Computed values

With PET-OMat-S (machine-learned potential), we obtain for kagome LuMn6Sn6 (space group P6/mmm) a unit-cell volume of 230.9 Å³, a number of atoms in the cell of 13 and a volume per atom of 17.76 Å³.